Calculated properties

Formula; Symmetry; System; Method; Result
HgFe2Br8; C2/m; -; r2SCAN+U+rVV10; "Hg 5d PDOS per atom integrated over occupied states 10; occupied Hg 5d band center relative to the valence band maximum -5.65 eV; Fe 3d PDOS per atom integrated over occupied states 5.9; occupied Fe 3d band center relative to the valence band maximum -5.49 eV; Br 4p PDOS per atom integrated over occupied states 5.5; occupied Br 4p band center relative to the valence band maximum -1.55 eV"
VPd2; Immm; -2.4% [001] uniaxial strain; hybrid DFT (HSE06); wavenumber of the lowest-lying optical phonon at the Brillouin zone centre (negative if imaginary) 135.8 cm-1
NaTiO(PO4); P21/c; -; DFT (r2SCAN); "formation energy relative to the convex hull 0.0 meV/atom; atomisation energy per atom 5.73 eV atom⁻¹; mass density 3.35 g/cm^3"
MgLi2SnS4; I-42m; -; hybrid DFT (HSE06); calculated band gap 3.4 eV
Co4Ni8Zn3Ga; P4/mmm; -; PBEsol+DMFT at 600 K with a fixed double counting, paramagnetic; "ratio of the DMFT effective mass to the band mass 2.60; DMFT electronic specific heat coefficient per formula unit 228.3 mJ/(mol K²); max. local √⟨m_z²⟩ (DMFT) 1.73 μB; maximum persistent local magnetic moment along one axis in the paramagnetic state (DMFT) 1.20 μB"
NiIn2; Fm-3m; -1% (001) biaxial strain; DFT-PBEsol; calculated band gap 0.0 eV
Pu2VCl8; C2/m; -; hybrid DFT (HSE06); "largest magnitude of the magnetisation integrated over one Pu-centred atomic sphere 4.70 μB; largest magnitude of the magnetisation integrated over one V-centred atomic sphere 2.51 μB"
Y2Cu4InGa3; P-4m2; -; DFT (r2SCAN); "450 nm reflectance 44 %; 550 nm reflectance 45 %; 633 nm reflectance 63 %; 650 nm reflectance 67 %"
C8H5F; P2_1; -; r2SCAN+rVV10; "average volume of carbon atoms by Bader partitioning 12.1 Å^3; average volume of hydrogen atoms by Bader partitioning 6.2 Å^3; average volume of fluorine atoms by Bader partitioning 15.0 Å^3"
ordered AlP0.4As0.6; I-4m2; -; PBE0; volume 22 A^3/atom
K2SrP2O7; P2_1/c; -; DFT (r2SCAN); "effective hole mass parallel to b 8.8 m₀; hole mass mh at 26 degrees from [101] 10 m₀"
SrMn4Be10As10; C2/m; -; DFT (r2SCAN); incompressibility 79 GPa